Cu2Ge3O8 [C2/m] by r2SCAN+U+rVV10 => unit cell volume 276.6 Å³, number of formula units Z 2
CuNb [P4/mmm] by LDA => unit cell volume (2 atoms) 28.10 Å³
L12 Ir3V by vdW-DF-C09 => conventional cell volume 54.90 Å³, number of atoms in the cell 4
ZnCaLiF6 [P312] by PBEsol => conventional cell volume (Z = 1) 109.8 Å³, volume per atom 12.20 Å³
BeHg3Te2S2 [Amm2] by PET-OMat-S (machine-learned potential) => unit cell volume 447.5 Å³, number of formula units Z 2
ordered Sc0.2In0.8N [Cmc2_1] by r²SCAN => cell volume (40 atoms) 613.2 Å³, volume per atom 15.33 Å³
NbTaNa2O6 [Pmm2] by r²SCAN => conventional cell volume 123.9 Å³, number of atoms in the cell 10
rhodium [Fd-3m] by PBE => unit cell volume (24 atoms) 362.4 Å³